Calculated properties

HfGe5N8 in I-4; GGA-PBEsol; unit cell volume 335.1 Å³; number of atoms in the cell 28
V(PO4)Cl in C2/c; r2SCAN+U; unit-cell volume (28 atoms) 384.2 Å³
BeZn3O4 in P-4m2; r2SCAN+D3(BJ); volume of the conventional unit cell (Z = 1) 82.28 Å³; volume per atom 10.28 Å³
YCu2GeSi in I4mm; PET-OMat-S (machine-learned potential); conventional cell volume 163.5 Å³; number of formula units Z 2
ZrSn2S4Se2 in P3m1; MACE-MPA-0+D3(BJ) (machine-learned potential); volume of the unit cell 205.9 Å³; number of atoms in the cell 9
Ag2PdTiO6 in C2/m; rev-vdW-DF2; cell volume V 270.8 Å³; number of formula units Z 2
Ba2PtAuAl4 in Amm2; PET-OMAD-S (machine-learned potential); unit-cell volume 386.5 Å³; number of atoms in the cell 16
K2Li3InO4 in P-1; r2SCAN meta-GGA; volume of the conventional unit cell (20 atoms) 267.2 Å³; volume per atom 13.36 Å³